Calculated properties

MnCoAl12 (Amm2) | DFT-r2SCAN | compression modulus: 107 GPa
Sn3Si4C3 (#8) | MACE-MPA-0 (machine-learned potential) | compression modulus: 94 GPa
Pd2ZrIn (Fm-3m) | DFT-r2SCAN | compression modulus: 152 GPa
La4IrPtAu2 (#10) | DFT-r2SCAN | compression modulus: 67 GPa
Ba3LaInO6 (R-3c) | DFT-r2SCAN | compression modulus: 90 GPa
Sc5Ag4Zn (#123) | DFT-r2SCAN | compression modulus: 88 GPa
MoCo2Al3 (#123) | PET-OMAD-S (machine-learned potential) | compression modulus: 179 GPa
ZrTiGa (#129) | DFT-r2SCAN | compression modulus: 119 GPa